DFT results

With DFT-r2SCAN, we obtain for LiAgNb2O6 (space group R3) a unit-cell volume (hexagonal axes, Z = 3) of 349.7 Å³ and a volume per atom of 11.66 Å³. With PET-OMat-S (machine-learned potential), we obtain for Bi2O5Sn (space group Cmc21) a conventional cell volume of 526.6 Å³, a number of atoms in the cell of 32 and a volume per atom of 16.46 Å³. Calculations on BaMoSe4 (space group I41/a) with PET-OMat-S (machine-learned potential) yield a volume of the conventional unit cell (Z = 4) of 788.8 Å³ and a volume per atom of 32.87 Å³. Calculations on Br6RbSrU (space group P-31c) with r2SCAN+U yield a unit cell volume of 762.5 Å³, a number of atoms in the cell of 18 and a volume per atom of 42.36 Å³. Calculations on CaMg12 (space group I4/mmm) with DFT-r2SCAN yield a cell volume V of 632.6 Å³, a number of formula units Z of 2 and a volume per atom of 24.33 Å³. With r2SCAN+rVV10, we obtain for KLiBe2F6 (space group P42/n) a cell volume of 1122 Å³ and a number of atoms in the cell of 80. With r2SCAN-L, we obtain for Cd8CuPt3 (space group Pm-3m) a volume of the conventional unit cell (Z = 1) of 263.2 Å³. With AM05, we obtain for Al3PSb2 (space group P3m1) a volume of the unit cell of 315.3 Å³ and a number of atoms in the cell of 12. Calculations on Ba4Zn3F14 (space group P-62m) with SevenNet-0+D3(BJ) (machine-learned potential) yield a volume of the unit cell of 333.4 Å³ and a number of formula units Z of 1. Calculations on Ba3O4Zn (space group Pnma) with DFT-r2SCAN yield a cell volume V (32 atoms) of 631.7 Å³. With DFT-HSE06, we obtain for CsLuTe2 (space group R-3m) a cell volume (hexagonal axes) of 462.0 Å³, a number of formula units Z of 3 and a volume per atom of 38.50 Å³. Calculations on AlO3Sc (space group R32) with DFT-PBEsol yield a unit-cell volume (hexagonal axes, Z = 6) of 301.8 Å³. With r2SCAN+SOC, we obtain for AlCV2 (space group R-3m) a conventional cell volume (hexagonal axes) of 144.9 Å³ and a number of formula units Z of 3. With SevenNet-l3i5 (machine-learned potential), we obtain for YGe2NbO8 (space group I-4) a cell volume of 264.1 Å³, a number of formula units Z of 2 and a volume per atom of 11.00 Å³. Calculations on N2SZr2 (space group P-3m1) with DFT-PBE yield a volume of the unit cell (Z = 1) of 73.76 Å³ and a volume per atom of 14.75 Å³. Calculations on AgLaSTe (space group P21/c) with MACE-MPA-0 (machine-learned potential) yield a unit-cell volume of 411.7 Å³ and a number of atoms in the cell of 16. With r2SCAN+rVV10, we obtain for Na4W11Si18 (space group P4/nmm) a conventional cell volume of 1065 Å³ and a number of formula units Z of 2. With r2SCAN+U, we obtain for NiGa7Mo8O32 (space group Fmm2) a volume of the conventional unit cell (192 atoms) of 2043 Å³. Calculations on PdPo (space group P63/mmc) with DFT-r2SCAN yield a unit cell volume of 93.92 Å³ and a number of formula units Z of 2. With PET-MAD-S 1.6+D3(BJ) (machine-learned potential), we obtain for CuGaSTe (space group R3m) a cell volume V (hexagonal axes, Z = 3) of 269.1 Å³ and a volume per atom of 22.43 Å³. Calculations on Pt3Ti2 (space group Cmcm) with DFT-r2SCAN yield a volume of the unit cell of 311.8 Å³, a number of atoms in the cell of 20 and a volume per atom of 15.59 Å³. Calculations on rock-salt CSn with DFT-PBE yield a volume of the conventional unit cell of 115.4 Å³ and a number of formula units Z of 4. Calculations on Li2OsS6Ta (space group R3) with MACE-MPA-0 (machine-learned potential) yield a conventional cell volume (hexagonal axes) of 546.3 Å³ and a number of formula units Z of 3. Calculations on AuTiZr2 (space group P4/mmm) with EAM (force field) yield a conventional cell volume of 83.66 Å³, a number of atoms in the cell of 4 and a volume per atom of 20.91 Å³.